Calculated properties

Sn2N2BrI (#25)
functional: PET-OMAD-S+D3(BJ) (machine-learned potential)
compression modulus: 48 GPa

Y2NiRhAl4 (#38)
functional: DFT-r2SCAN
compression modulus: 97 GPa